DFT results

| Formula | Theory | Remark | Result |
|---|---|---|---|
| β-Ga₁.₂₅Al₀.₇₅O₃/β-Ga₁.₇₅In₀.₂₅O₃ heterojunction, (001) orientation, at the in-plane lattice constant of β-Ga₂O₃ | a dielectric-dependent hybrid + spin-orbit coupling | this method failed a lab check: barrier for holes | valence-band offset (β-Ga1.25Al0.75O3 minus β-Ga1.75In0.25O3) -0.036 eV |
| PbZrO₃/LaScO₃ heterojunction, (001) orientation, at the in-plane lattice constant of PbZrO₃ | a dielectric-dependent hybrid + spin-orbit coupling | - | valence-band offset (PbZrO₃ minus LaScO₃) 0.754 eV; calculated bandgap of PbZrO₃ 3.49 eV; calculated bandgap of LaScO₃ 6.04 eV |
| LaIn₀.₂₅Ga₀.₇₅O₃/PbTi₀.₂₅Hf₀.₇₅O₃ heterojunction, (001) orientation, at the in-plane lattice constant of GdScO₃ | a dielectric-dependent hybrid + spin-orbit coupling | - | valence-band offset (LaIn0.25Ga0.75O3 minus PbTi0.25Hf0.75O3) -0.842 eV; calculated bandgap of LaIn0.25Ga0.75O3 5.513 eV; calculated bandgap of PbTi0.25Hf0.75O3 2.888 eV |
| Ca0.5Ba0.5TiO3/SrGe0.5Sn0.5O3 heterojunction, (001) orientation, at the in-plane lattice constant of Ca0.5Ba0.5TiO3 | a dielectric-dependent hybrid + spin-orbit coupling | - | valence-band offset (Ca0.5Ba0.5TiO3 minus SrGe0.5Sn0.5O3) 0.609 eV; calculated bandgap of Ca0.5Ba0.5TiO3 3.390 eV; calculated bandgap of SrGe0.5Sn0.5O3 3.703 eV |
| Ge₀.₂₁₈₇₅Si₀.₇₈₁₂₅/Si₀.₅₉₃₇₅Ge₀.₃₁₂₅Sn₀.₀₉₃₇₅ heterojunction, (001) orientation, at the in-plane lattice constant of Ge | HSE06 + spin-orbit coupling | - | valence-band offset (Ge0.21875Si0.78125 minus Si0.59375Ge0.3125Sn0.09375) -0.092 eV; calculated bandgap of Ge0.21875Si0.78125 0.539 eV; calculated bandgap of Si₀.₅₉₃₇₅Ge₀.₃₁₂₅Sn₀.₀₉₃₇₅ 0.751 eV |